First-principles data

Ga6AsP4N (space group P1) | PBEsol+D3 | volume of the unit cell: 225.6 Å³ | number of formula units Z: 1
AuIO2Sr2 (space group R-3m) | r2SCAN+rVV10 | volume of the conventional unit cell (hexagonal axes, Z = 3): 439.2 Å³ | volume per atom: 24.40 Å³